compound, symmetry, functional, remark, result
LaAuSe2, "Pnnm, #58", PET-OMat-S+D3(BJ) (machine-learned potential), -, volume of the conventional unit cell (8 atoms) 219.4 Å³
MgZnCdO3, "P1, #1", MACE-MPA-0+D3(BJ) (machine-learned potential), -, unit-cell volume 160.2 Å³; number of formula units Z 2
CdCl2 (cadmium chloride), "R-3m, #166", rev-vdW-DF2, -, "unit cell volume (hexagonal axes, Z = 3) 225.4 Å³; volume per atom 25.04 Å³"
MnNi2Cu, "Cmmm, #65", MACE-MPA-0 (machine-learned potential), not the ground state, unit cell volume 95.40 Å³; number of formula units Z 2
LaCuOS (lanthanum copper oxysulfide), "P4/nmm, #129", DFT-r2SCAN, -, conventional cell volume (Z = 2) 135.2 Å³; volume per atom 16.90 Å³
Zr3Ti3Al2Si, "P-62m, #189", HISS, -, cell volume (Z = 1) 165.2 Å³
rock-salt ZrN, Fm-3m, DFT-PBE, -, cell volume (Z = 4) 97.68 Å³
Ga2AlAs3, I-4m2, r²SCAN+D3(BJ), -, unit cell volume 271.3 Å³; number of atoms in the cell 12; volume per atom 22.61 Å³